[MS0] Ba2AcLaO4I2 (space group Cm, monoclinic) (remark: doubtful: it includes the strain energy of another functional's geometry): energy per atom referenced to the Amm2-ordered phase with 53% unlike pairs = -6.755 meV atom⁻¹
[HSE06+SOC] Ruddlesden–Popper Li2La2Ti3O10, hole carriers: max. power factor/τ (T = 300 K) = 29 ×10¹⁰ W/(m K² s), max. power factor/τ (T = 600 K) = 52 ×10¹⁰ W/(m K² s), max. power factor/τ (T = 900 K) = 61 ×10¹⁰ W/(m K² s)
[r²SCAN] BaMo3O10 (space group P21/c): static dielectric constant κ = 22.0
[r2SCAN+U] CaNi2TeO6 (space group R3, rhombohedral): volume = 11.5 Å³/atom
[r2SCAN+D3(BJ)] B3N2P (space group Fmm2, orthorhombic), external pressure of 1 GPa: volume = 11.2 Å³/atom
[r2SCAN with HSE06 band edges] Ag2MgGeS4 (space group I-4, tetragonal), H in an interstitial position, under the most favorable growth conditions for the defect: energy of formation for net charge +1 with the electron chemical potential at the VBM = 0.15 eV, energy of formation for net charge -1 with the electron chemical potential at the VBM = 3.80 eV
[r²SCAN] BaSr2Sn6 (space group P6/mmm, hexagonal): Sr quadrupolar coupling magnitude = 2.86 MHz, highest ν_NQR(Sr) = 0.477 MHz, principal EFG component Vzz at the Sn site = -10.1 ×10²¹ V/m², tin electric field gradient (EFG) asymmetry parameter = 0.15
[r²SCAN] Nb2V3Mo6 (space group C2/m, monoclinic): plasma frequency = 5.86 eV, vF,rms = 5.79 ×10⁵ m/s, resistivity–mean free path product (ρλ) = 9.06 ×10⁻¹⁶ Ω m², lowest plasma frequency ωp = 5.02 eV, largest principal plasma frequency = 7.01 eV, ρλ product along the best axis = 6.50 ×10⁻¹⁶ Ω m²
[r2SCAN+rVV10 with HSE06 band edges] BaAg2SnSeS3 (space group P1, triclinic), S-on-Se antisite, under the most favorable growth conditions for the defect (remark: further charges may be stable): energy of formation for net charge 0 with the electron chemical potential at the VBM = -0.05 eV
[r²SCAN] Mg8Ga2Ge (space group C2/m): Ge 4p electron count per atom (filled states) = 4.4, DOS-weighted average of E − EF over occupied Ge 4p states = -2.86 eV
[HSE] Ca2SiB2O7 (space group P-421m), Ho on Ca's site (remark: 4f levels left out): (-/+) charge transition level above the VBM = 6.24 eV, (-/+) charge transition level below the CBM = 1.49 eV
[r2SCAN+rVV10] Cd0.938Cr0.062Se (space group P63mc, hexagonal), substitutionally disordered alloy: volume = 28.1 Å³/atom
[r²SCAN] LaAgGe2S6 (space group C2/c, monoclinic): energy above hull (E_hull) = 86 meV atom⁻¹, atomisation energy per atom = 4.07 eV per atom, mass density = 4.02 g/cc
[HSE06+SOC] Ca5As4 (space group Cmce, orthorhombic): relaxation-time-normalized electrical conductivity of the undoped crystal at 600 K = 0.0060 ×10¹⁸ per Ω m s, relaxation-time-normalized electrical conductivity of the undoped crystal at 900 K = 0.13 ×10¹⁸ per Ω m s
[r²SCAN] Sr2MgGa3 (space group Fmmm): Sr 4d partial density of states at the Fermi level per eV per Sr atom = 0.44, Ga 4s partial density of states at the Fermi level per eV per Ga atom = 0.011, Ga 4p partial density of states at the Fermi level per eV per Ga atom = 0.42
[r2SCAN with HSE06 band edges] CaCuSF (space group P4/nmm, tetragonal), Nd-for-Ca substitution (remark: further charges may be stable): number of unpaired electrons outside 4f shells in charge state +1 = 0.00, number of unpaired electrons outside 4f shells in charge state 0 = 1
[HSE06+SOC] Ru2ZrSi (space group Fm-3m), holes: max. power factor/τ (T = 300 K) = 4.2 ×10¹⁰ W/(m K² s), max. power factor/τ (T = 600 K) = 13 ×10¹⁰ W/(m K² s), max. power factor/τ (T = 900 K) = 26 ×10¹⁰ W/(m K² s)
[r²SCAN] Rh4GeB (space group Pnma, orthorhombic), (001) surface plane: E_vac − EF = 4.80 eV
[r2SCAN+rVV10 shifted to the HSE06 gap] NaTlNpBr6 (space group P-31c, trigonal): refractive index at 589 nm (E ⊥ c) = 2.03, nc(589 nm) = 2.04
[r²SCAN] SrEu(CN2)Cl2 (space group Cm): energy above hull (E_hull) = 1 meV atom⁻¹, atomisation energy per atom = 5.18 eV per atom, mass density = 3.98 g/cc
[r²SCAN] Zr3TiBi2 (space group Immm), (001) surface, ending in Zr over Bi: surface relaxation Δz of the outer Zr atoms (relative to the slab center, outward positive) = -0.41 angstrom
[r²SCAN] SrRh3BAs (space group Cmcm): reflectivity for light of wavelength 450 nm = 43 %, reflectivity for light of wavelength 550 nm = 51 %, reflectivity for light of wavelength 633 nm = 51 %, reflectivity for light of wavelength 650 nm = 51 %
[r²SCAN] KZnUN3 (space group P21/m, monoclinic): CBM effective mass = 7.90 m₀
[HSE] Sr3Pb3Cu3O8Cl (space group Pm, monoclinic): maximum absolute local magnetic moment on Cu (atomic-sphere integration) = 0.70 Bohr magnetons
[r2SCAN+rVV10 shifted to the HSE06 gap] K3Sm2TbSe6 (space group C2/m) (remark: 4f levels left out): direct-transition absorption onset at α = 1 × 10⁴ cm⁻¹ = 3.36 eV, calculated E_onset − Eg = 0.71 eV, direct-transition absorption onset at α = 10 × 10⁴ cm⁻¹ = 3.48 eV, α at 589 nm (direct transitions only) = 0.00 per μm, limiting efficiency of a 0.5-micrometre-thick solar cell based on the direct absorption spectrum = 1.5 %
[r²SCAN] RuAs3O9 (space group P-1, triclinic): band-gap shift per unit pressure = 10.3 meV/GPa, calculated volume deformation potential of the band gap aV = -0.17 eV, calculated volume deformation potential of the minimum direct band gap = 0.03 eV, logarithmic derivative of the magnetic moment with respect to volume = 0.04, incompressibility K = 17.1 GPa
[r2SCAN with HSE06 band edges] MgGa2SiN4 (space group I-42m, tetragonal), Sn-for-Ga substitution, under the most favorable growth conditions for the defect (remark: further charges may be stable): defect formation energy E^f for a mid-gap Fermi level = 1.47 eV
[r²SCAN] LaPd6Ga4 (space group P-6m2): absorptive part of the interband relative permittivity at 0.5 eV = 60, absorptive part of the interband relative permittivity at 0.75 eV = 44, absorptive part of the interband relative permittivity at 1 eV = 47, absorptive part of the interband relative permittivity at 1.25 eV = 28, absorptive part of the interband relative permittivity at 1.5 eV = 24, absorptive part of the interband relative permittivity at 2 eV = 17
[r²SCAN] CoNi5Al2 (space group I4/mmm, tetragonal): mass density = 7.63 g/cc, E_compound − E_competing phases = 43 meV atom⁻¹, atomisation energy per atom = 4.76 eV per atom, density of states at the Fermi level = 0.62 per eV per atom
[r2SCAN+rVV10] cubic LaSb(100)/cubic CsH(100) stack (remark: this method failed a lab check: work of separation): interfacial work of separation = 0.54 J m-2
[r²SCAN] IrS2 (space group Pnma, orthorhombic): energy above hull (E_hull) = 0.0 meV atom⁻¹, atomisation energy per atom = 4.86 eV per atom, mass density = 8.43 g/cc, heat of formation with spin-orbit effects included = -0.517 eV per atom; vs experiment: cohesive energy 4.77 eV per atom, density 8.43 g/cm³ (orthorhombic), formation enthalpy -138 kJ/mol
[r²SCAN] Cu2SnSe2S (space group Cmc21, orthorhombic), (310) surface plane: E_vac − EF = 5.18 eV